First-principles data

HSE06 hybrid DFT run on hexagonal YNiPb (P63/mmc) finished: elastic constant C33 = 104.5 GPa, elastic constant C44 = 53.72 GPa, ν (Hill average) = 0.312, vL (polycrystal) = 3.826 km s⁻¹, polycrystalline transverse sound velocity = 2.002 km s⁻¹, elastic-constant Debye temperature TD = 240.9 K
r2SCAN meta-GGA run on AgMg2AlS4 (I-42m) finished: calculated bandgap = 2.94 eV
vdW-DF-cx run on cubic RuIr3 (Pm-3m) finished: cell volume per atom = 14.0 Å3/atom
r2SCAN meta-GGA run on tetragonal LaRhSiN (P4/nmm) finished: calculated bandgap = 0.00 eV
HSE06 hybrid DFT run on hexagonal ErAgSn (P63mc), hole-type charge carriers finished: maximum power factor per unit relaxation time (PF/τ) at room temperature = 0.27 ×10¹⁰ W/(m K² s), maximum power factor per unit relaxation time (PF/τ) at 600 K = 0.81 ×10¹⁰ W/(m K² s), maximum power factor per unit relaxation time (PF/τ) at 900 K = 1.4 ×10¹⁰ W/(m K² s)
r2SCAN+rVV10 with HSE06 band edges run on cubic SrO(100)/trigonal Te(10-10) finished: valence band offset Ev(film) − Ev(substrate) = -1.69 eV, conduction band offset Ec(film) − Ec(substrate) = 2.67 eV
vdW-DF3-opt2 run on monoclinic Ba2Ag2IBr5 (Cm) (remark: doubtful: it includes the strain energy of another functional's geometry) finished: alloy formation enthalpy from the C2/m parent compounds BaAgI3 and BaAgBr3 = 7.434 meV atom⁻¹
r2SCAN+rVV10 shifted to the HSE06 gap run on C20H14Cl2 (P21/c) finished: long-wavelength limit of the optical refractive index n∞ = 1.97, ε∞ = 3.88, 589 nm refractive index = 2.10, static electronic birefringence = 0.446, birefringence Δn at 589 nm = 0.546, Abbe number (νd) = 8.8
HISS run on monoclinic TiW2NbC2 (Pm), on the lattice of TiTa2NbC2 finished: D(E) averaged from about 0.2 eV below to about 0.2 eV above EF = 0.294 states/eV per atom
r2SCAN+U run on monoclinic Sr2FeRuO6 (C2/m) finished: cell volume per atom = 12.1 Å3/atom
r2SCAN+rVV10 run on BaSrBi4 (Pm) finished: interband contribution to ε2 at 0.5 eV = 19, interband contribution to ε2 at 0.75 eV = 20, interband contribution to ε2 at 1 eV = 19, interband contribution to ε2 at 1.25 eV = 25, interband contribution to ε2 at 1.5 eV = 23, interband contribution to ε2 at 2 eV = 22
r2SCAN+rVV10 run on monoclinic K2TlRhCl8 (P2/m) finished: Rh–Cl nearest-neighbor distance = 2.34 angstrom, Tl–Cl nearest-neighbor distance = 2.51 angstrom, K–Cl nearest-neighbor distance = 3.02 angstrom